First-principles data

r2SCAN+rVV10 gives Sn2Ni4Sr (I4/mcm, No. 140) a hyperbolic bandwidth of 0.00 eV, a chroma in the L*a*b* color space of 4, a L* colour parameter of 69.2, an a* (redness/greenness) of 2, a b* color value (+ yellow, − blue) of 3 and a lowest principal plasma energy of 3.13 eV.
HSE06 hybrid DFT predicts that Cu3NaF6 (Cmmm, No. 65) has a calculated energy gap for one spin direction of 4.36 eV.
r2SCAN meta-GGA gives K2B12F12·2H2O (P21/c) a m_e*[010] of 0.74 mₑ, an electron effective mass m_e* at 16° from c of 0.75 mₑ and an electron mass in a direction 16° away from the perpendicular to the b–c plane of 0.80 mₑ.
r2SCAN meta-GGA predicts that Sn3InZr12 (P4/mmm, No. 123) has an optical dielectric constant (real part, 633 nm) of -2.3 and an ε_2 at 633 nm of 16.
PET-MAD-S 1.6 (machine-learned potential) predicts that ZnCd3S2Te2 (P3m1, No. 156) (at a pressure of 3 GPa) has a volume per atom of 27 Å³ per atom.
r2SCAN+rVV10 gives Ga0.32Sn0.3Zn0.21Zr0.17O1.63 glass (remark: a learned potential made the glass) a 300 K min. thermal conductivity (Cahill-Pohl) of 1.0 W/(m·K), a Cahill–Pohl κ_min(T → ∞) of 1.1 W/(m·K), a longitudinal speed of sound of 5.45 km s⁻¹ and a transverse acoustic velocity of 2.80 km s⁻¹.
r2SCAN meta-GGA predicts that Sc6Ni3RhCo2 (Immm, No. 71) has a volume per atom of 16 Å³ per atom.
r2SCAN+rVV10 gives ordered MoTe1.5Se0.5 (P3m1, No. 156) a vibrational contribution to the free energy at 50 K of 31 meV atom⁻¹, a vibrational contribution to the free energy at 100 K of 27 meV atom⁻¹, a vibrational contribution to the free energy at 200 K of 8 meV atom⁻¹, a vibrational contribution to the free energy at 298 K of -22 meV atom⁻¹, a vibrational contribution to the free energy at 600 K of -156 meV atom⁻¹ and a vibrational contribution to the free energy at 1000 K of -394 meV atom⁻¹.